{"compound": "In₂SeMoO₈", "space_group": "Cmmm", "method": "r2SCAN+D3(BJ)", "conventional cell volume [Å³]": 286.0, "number of formula units Z": 2}
{"compound": "CaCo2O4", "space_group": "Fd-3m", "method": "r2SCAN meta-GGA", "conventional cell volume (56 atoms) [Å³]": 600.0, "volume per atom [Å³]": 10.71}
{"compound": "Pt₃Pd", "space_group": "I4/mmm", "method": "MACE-MPA-0 (machine-learned potential)", "conventional cell volume (8 atoms) [Å³]": 124.4, "volume per atom [Å³]": 15.55}
{"compound": "GaAl₂BP₄", "space_group": "Amm2", "method": "r2SCAN meta-GGA", "conventional cell volume [Å³]": 290.8, "number of atoms in the cell": 16}
{"compound": "Ca₃Pt₂Bi₃", "space_group": "Cmcm", "method": "r2SCAN meta-GGA", "conventional cell volume [Å³]": 837.8, "number of atoms in the cell": 32}
{"compound": "anti-ReO3-type Na₃N", "method": "M06-SX", "conventional cell volume (4 atoms) [Å³]": 105.7}
{"compound": "LuPtAu", "space_group": "F-43m", "method": "DFT (PBE)", "conventional cell volume (12 atoms) [Å³]": 273.6}
{"compound": "CuSn₂", "space_group": "I4/mmm", "method": "PBE+D3(BJ)", "conventional cell volume [Å³]": 125.4, "number of atoms in the cell": 6, "volume per atom [Å³]": 20.90}
{"compound": "Ca₃As₂P", "space_group": "P6̄2m", "method": "HSE06 hybrid DFT", "conventional cell volume [Å³]": 307.7, "number of atoms in the cell": 12}
{"compound": "2H delafossite CuGaO₂", "method": "PBE+D4", "conventional cell volume [Å³]": 89.52, "number of formula units Z": 2}
{"compound": "InSbTe4", "space_group": "C2/m", "method": "DFT (PBEsol)", "conventional cell volume [Å³]": 360.2, "number of formula units Z": 2, "volume per atom [Å³]": 30.02}
{"compound": "Pb₃SnCd₂Te₆", "space_group": "P3m1", "method": "DFT (PBEsol)", "conventional cell volume [Å³]": 369.8, "number of formula units Z": 1}
{"compound": "ScCd₂TaO₆", "space_group": "P4/mmm", "method": "r2SCAN meta-GGA", "conventional cell volume [Å³]": 128.5, "number of formula units Z": 1}
{"compound": "Cs₂Fe₅O₈", "space_group": "P3m1", "method": "r2SCAN+rVV10", "conventional cell volume [Å³]": 217.2, "number of atoms in the cell": 15}
{"compound": "ZrNb₅C₅", "space_group": "C2/m", "method": "r2SCAN meta-GGA", "conventional cell volume (Z = 2) [Å³]": 273.9}
{"compound": "Ni3Sb", "space_group": "P63/mmc", "method": "BEEF-vdW", "conventional cell volume (8 atoms) [Å³]": 105.3}